First-principles data

At the r2SCAN meta-GGA level, LiOSr (space group P4/nmm, tetragonal) shows a minimum plasma frequency over polarization directions of 0.45 eV, a principal plasma energy ratio ħω_p,mid/ħω_p,max of 1, a solar absorptance of a flat surface of 54 %, a visible light transmittance of a film 10 nm thick of 73 %, a plasmonic quality factor −ε1/ε2 at 633 nm of 0.00 and a reflectivity R(λ = 633 nm) of 36 %. At the r2SCAN+rVV10 with HSE06 band edges level, the V_S defect in S3SiTl2 (space group P-1, triclinic) (Wyckoff position 2i (0.13, 0.51, 0.23)) (remark: further charges may be stable) shows a zero-phonon line for electron capture in charge state +1 of 1.79 eV, a relaxation energy for electron capture in charge state +1 of 0.89 eV, a mean phonon energy Eph for capture of an electron by the +1 charge state of 32 meV, a classical barrier height Eb for radiationless electron capture at defect charge +1 of 0.23 eV, a vertical emission energy for radiative electron capture by the +1 state of 0.90 eV and a free-to-bound emission linewidth at 300 K (electron capture in charge state +1) of 0.54 eV. According to r2SCAN+rVV10 with HSE06 band edges, a GeTe(110) (Fm-3m)/CsCl(110) (Pm-3m) heterostructure has a valence band offset of the film with respect to the substrate of 2.91 eV and a conduction band offset of the film with respect to the substrate of -3.40 eV. At the r2SCAN meta-GGA level, AlCu (space group P2_13, cubic) (remark: elastically unstable) shows a ρ_calc of 5.64 g/cm3. When AlCu (η, C2/m) is measured, the density is 5.31 g/cm³.